DFT results

Calculations on monolayer bismuth oxyiodide in contact with vanadium diselenide with r2SCAN+rVV10 yield a W$_{ad}$ (unrelaxed) of 0.245 J m⁻², an interfacial spacing of 3.54 angstrom and a WF of the contact of 5.22 eV.
With r2SCAN+rVV10, we obtain for monolayer palladium diselenide in contact with rhodium (100) (remark: the sheet didn't stay whole) a W$_{ad}$ (unrelaxed) of 2.33 J m⁻², an interfacial spacing of 2.02 angstrom, a WF of the contact of 5.19 eV and an E$_{vac}$(with sheet) − E$_{vac}$(without sheet) of -0.0566 eV.
With r2SCAN+rVV10, we obtain for monolayer phosphorene in contact with 1T-TaSe$_2$ a W$_{ad}$ (unrelaxed) of 0.302 J m⁻², an interfacial spacing of 3.41 angstrom and a WF of the contact of 4.84 eV.